With r²SCAN, we obtain for MnCo$_2$Pt$_3$ [Cmmm, orthorhombic] a total spin moment of 0.00 μB per formula unit. With r²SCAN, we obtain for Na$_2$Ni$_5$Ge$_4$O$_{14}$ [P$\bar{1}$, triclinic] (remark: another spin order may be lower) a total spin moment of 2.0 μB per formula unit. With r²SCAN, we obtain for Hf$_2$N$_2$Te [P$\bar{3}$m1, trigonal] a total spin moment of 0.00 μB per formula unit. With PBE, we obtain for V$_2$MnCo$_3$Ga$_2$ [Pn$\bar{3}$m, cubic] a total spin moment of 2.0 μB per formula unit. Calculations on Y$_2$CoRuO$_6$ [P2$_1$/c, monoclinic] with r2SCAN+U yield a total spin moment of 0.00 μB per formula unit. Calculations on ScTi5Te2 [P-4m2] with PBE yield a total spin moment of 0.00 μB per formula unit. With r²SCAN, we obtain for Ti2FeCo2Sb2 [P-4m2] a total spin moment of 2.2 μB per formula unit. Calculations on MnPaF6 [R-3] with r2SCAN+U yield a total spin moment of 6.0 μB per formula unit. Calculations on RbBaYWO$_6$ [P4/nmm, tetragonal] with r²SCAN yield a total spin moment of 0.00 μB per formula unit. Calculations on WRu$_3$Co$_2$ [P$\bar{6}$m2, hexagonal] with LDA (remark: another spin order may be lower) yield a total spin moment of 2.22 μB per formula unit. Calculations on CsMnSb [P4/nmm, tetragonal] with PBE yield a total spin moment of 0.00 μB per formula unit. Calculations on NdTe2 [P4/nmm] with r²SCAN (remark: other calculations of this phase find no net moment) yield a total spin moment of 3.20 μB per formula unit. Calculations on CaMn$_4$Al$_8$ [I4/mmm, tetragonal] with r²SCAN yield a total spin moment of 0.00 μB per formula unit. With r²SCAN, we obtain for La$_3$Co [Pnma, orthorhombic] a total spin moment of 0.45 μB per formula unit. Calculations on CrSnRuO$_6$ [P4$_2$nm, tetragonal] with r2SCAN+U yield a total spin moment of 0.00 μB per formula unit. Calculations on VSSe [P3m1, trigonal] with AM05 yield a total spin moment of 0.65 μB per formula unit.